Compound  Symmetry  Theory  Result
NaMo3S3  P63/m  DFT-r2SCAN  EFG tensor eigenvalue V_zz for Na -0.11 ×10²¹ V/m²; EFG asymmetry (Na) 0.00; magnitude of the Na quadrupole coupling constant 0.284 MHz; highest ν_NQR(Na) 0.142 MHz; EFG tensor eigenvalue V_zz for Mo 7.07 ×10²¹ V/m²; EFG asymmetry (Mo) 0.74
Sc2CSb  P63/mmc  DFT-r2SCAN  EFG tensor eigenvalue V_zz for Sc 1.20 ×10²¹ V/m²; EFG asymmetry (Sc) 0.00; magnitude of the Sc quadrupole coupling constant 6.39 MHz; highest ν_NQR(Sc) 1.37 MHz; EFG tensor eigenvalue V_zz for C 0.41 ×10²¹ V/m²; EFG asymmetry (C) 0.00
Hf5Ru6Sb  Immm  DFT-r2SCAN  EFG tensor eigenvalue V_zz for Sb 2.19 ×10²¹ V/m²; EFG asymmetry (Sb) 0.16; magnitude of the Sb quadrupole coupling constant 28.8 MHz; highest ν_NQR(Sb) 8.59 MHz
MgSi16O32  P2/m  DFT-r2SCAN  EFG tensor eigenvalue V_zz for Mg -0.023 ×10²¹ V/m²; EFG asymmetry (Mg) 0.34; magnitude of the Mg quadrupole coupling constant 0.112 MHz; highest ν_NQR(Mg) 0.033 MHz
Y6Sb2Te3Se  C2/m  r2SCAN+rVV10  EFG tensor eigenvalue V_zz for Sb -1.45 ×10²¹ V/m²; EFG asymmetry (Sb) 0.99; magnitude of the Sb quadrupole coupling constant 19.0 MHz; highest ν_NQR(Sb) 5.04 MHz; EFG tensor eigenvalue V_zz for Se -2.58 ×10²¹ V/m²; EFG asymmetry (Se) 0.47
RbTlNiBr6  P312  r2SCAN+U+rVV10  EFG tensor eigenvalue V_zz for Ni 0.29 ×10²¹ V/m²; EFG asymmetry (Ni) 0.00; magnitude of the Ni quadrupole coupling constant 1.15 MHz; highest ν_NQR(Ni) 0.573 MHz; EFG tensor eigenvalue V_zz for Br -25.3 ×10²¹ V/m²; EFG asymmetry (Br) 0.75
Ba3AgN  P63/mmc  r2SCAN+rVV10  EFG tensor eigenvalue V_zz for N -0.84 ×10²¹ V/m²; EFG asymmetry (N) 0.00; magnitude of the N quadrupole coupling constant 0.417 MHz; highest ν_NQR(N) 0.312 MHz
CdMnSe2  P3m1  r2SCAN+rVV10  EFG tensor eigenvalue V_zz for Cd -0.23 ×10²¹ V/m²; EFG asymmetry (Cd) 0.48; EFG tensor eigenvalue V_zz for Mn -0.26 ×10²¹ V/m²; EFG asymmetry (Mn) 0.23; magnitude of the Mn quadrupole coupling constant 2.11 MHz; highest ν_NQR(Mn) 0.627 MHz
EuCu6P2  P4/mmm  DFT-r2SCAN  EFG tensor eigenvalue V_zz for Eu -0.26 ×10²¹ V/m²; EFG asymmetry (Eu) 0.00; magnitude of the Eu quadrupole coupling constant 5.58 MHz; highest ν_NQR(Eu) 1.67 MHz; EFG tensor eigenvalue V_zz for P 6.09 ×10²¹ V/m²; EFG asymmetry (P) 0.00
LaNbGa  P4/nmm  DFT-r2SCAN  EFG tensor eigenvalue V_zz for La -3.80 ×10²¹ V/m²; EFG asymmetry (La) 0.00; magnitude of the La quadrupole coupling constant 18.9 MHz; highest ν_NQR(La) 4.05 MHz; EFG tensor eigenvalue V_zz for Nb -1.99 ×10²¹ V/m²; EFG asymmetry (Nb) 0.00
Rb2NaTmCl6  Fm-3m  r2SCAN+rVV10  EFG tensor eigenvalue V_zz for Rb 0.00 ×10²¹ V/m²; EFG tensor eigenvalue V_zz for Na 0.00 ×10²¹ V/m²; EFG tensor eigenvalue V_zz for Tm 0.00 ×10²¹ V/m²; EFG tensor eigenvalue V_zz for Cl 2.90 ×10²¹ V/m²; EFG asymmetry (Cl) 0.00; magnitude of the Cl quadrupole coupling constant 5.74 MHz
Cu2CdGeS4  I-42m  DFT-r2SCAN  EFG tensor eigenvalue V_zz for Ge -0.72 ×10²¹ V/m²; EFG asymmetry (Ge) 0.00; magnitude of the Ge quadrupole coupling constant 3.42 MHz; highest ν_NQR(Ge) 0.570 MHz; EFG tensor eigenvalue V_zz for S 12.0 ×10²¹ V/m²; EFG asymmetry (S) 0.19
LaRhBr  R-3m  r2SCAN+rVV10  EFG tensor eigenvalue V_zz for La -4.92 ×10²¹ V/m²; EFG asymmetry (La) 0.00; magnitude of the La quadrupole coupling constant 24.5 MHz; highest ν_NQR(La) 5.25 MHz; EFG asymmetry (Rh) 0.00
RbHgI  P4/nmm  r2SCAN+rVV10  EFG tensor eigenvalue V_zz for Rb 3.01 ×10²¹ V/m²; EFG asymmetry (Rb) 0.00; magnitude of the Rb quadrupole coupling constant 9.70 MHz; highest ν_NQR(Rb) 4.85 MHz; EFG tensor eigenvalue V_zz for I 1.01 ×10²¹ V/m²; EFG asymmetry (I) 0.00
Ba5P3  P63/mcm  r2SCAN+rVV10  EFG tensor eigenvalue V_zz for P 2.86 ×10²¹ V/m²; EFG asymmetry (P) 0.27
antimony pentafluoride  C2/c  r2SCAN+rVV10  EFG tensor eigenvalue V_zz for Sb 33.6 ×10²¹ V/m²; EFG asymmetry (Sb) 0.01; magnitude of the Sb quadrupole coupling constant 441 MHz; highest ν_NQR(Sb) 132 MHz
Zr6NiRu5  Immm  DFT-r2SCAN  EFG tensor eigenvalue V_zz for Ni -1.12 ×10²¹ V/m²; EFG asymmetry (Ni) 0.02; magnitude of the Ni quadrupole coupling constant 4.40 MHz; highest ν_NQR(Ni) 2.20 MHz
Sr2PdSi3  P6/mmm  DFT-r2SCAN  EFG tensor eigenvalue V_zz for Pd 18.1 ×10²¹ V/m²; EFG asymmetry (Pd) 0.00; magnitude of the Pd quadrupole coupling constant 288 MHz; highest ν_NQR(Pd) 86.4 MHz; EFG tensor eigenvalue V_zz for Si -2.13 ×10²¹ V/m²; EFG asymmetry (Si) 0.15
Ti3NiRhIrGa3  P-6  DFT-r2SCAN  EFG tensor eigenvalue V_zz for Ti 2.62 ×10²¹ V/m²; EFG asymmetry (Ti) 0.52; magnitude of the Ti quadrupole coupling constant 15.6 MHz; highest ν_NQR(Ti) 3.26 MHz; EFG tensor eigenvalue V_zz for Ni 1.34 ×10²¹ V/m²; EFG asymmetry (Ni) 0.00
Cs2NbI5Br  I4mm  r2SCAN+rVV10  EFG tensor eigenvalue V_zz for Cs -1.70 ×10²¹ V/m²; EFG asymmetry (Cs) 0.62; magnitude of the Cs quadrupole coupling constant 0.141 MHz; highest ν_NQR(Cs) 0.029 MHz; EFG tensor eigenvalue V_zz for Nb 9.19 ×10²¹ V/m²; EFG asymmetry (Nb) 0.00
TaSn2  I4/mcm  DFT-r2SCAN  EFG tensor eigenvalue V_zz for Ta -26.7 ×10²¹ V/m²; EFG asymmetry (Ta) 0.00; magnitude of the Ta quadrupole coupling constant 2050 MHz; highest ν_NQR(Ta) 439 MHz; EFG tensor eigenvalue V_zz for Sn -24.4 ×10²¹ V/m²; EFG asymmetry (Sn) 0.28
MnFeRh14  P4/mmm  DFT-r2SCAN  EFG tensor eigenvalue V_zz for Mn 0.86 ×10²¹ V/m²; EFG asymmetry (Mn) 0.15; magnitude of the Mn quadrupole coupling constant 6.89 MHz; highest ν_NQR(Mn) 2.06 MHz; EFG tensor eigenvalue V_zz for Fe -0.73 ×10²¹ V/m²; EFG asymmetry (Fe) 0.17
SrGa2Cl8  P2/c  r2SCAN+rVV10  EFG tensor eigenvalue V_zz for Sr -1.19 ×10²¹ V/m²; EFG asymmetry (Sr) 0.69; magnitude of the Sr quadrupole coupling constant 8.80 MHz; highest ν_NQR(Sr) 1.41 MHz; EFG tensor eigenvalue V_zz for Ga -1.70 ×10²¹ V/m²; EFG asymmetry (Ga) 0.46
Ag2MnF8  P-3m1  r2SCAN+U  EFG tensor eigenvalue V_zz for Ag 23.0 ×10²¹ V/m²; EFG asymmetry (Ag) 0.00; EFG tensor eigenvalue V_zz for Mn 0.86 ×10²¹ V/m²; EFG asymmetry (Mn) 0.00; magnitude of the Mn quadrupole coupling constant 6.89 MHz; highest ν_NQR(Mn) 2.07 MHz